{"formula": "sodium lanthanum titanate (NaLaTi2O6)", "sg": "P4/mmm, #123", "case": "uniaxial strain ∥ [110]: +0.8%", "xc": "DFT-r2SCAN", "cell parameter a [Å]": 3.878, "lattice parameter c [Å]": 7.809, "density ρ [g/cm3]": 5.000, "avg. NN distance r_NN [Å]": 2.085, "shortest La nearest-neighbour distance [Å]": 2.663, "longest La bond length in the first coordination shell [Å]": 2.756}
{"formula": "YbMnGe", "sg": "Pnma", "xc": "DFT-r2SCAN", "absolute value of the spin moment μ_S at the Mn site (SOC included) [Bohr magnetons]": 3.88}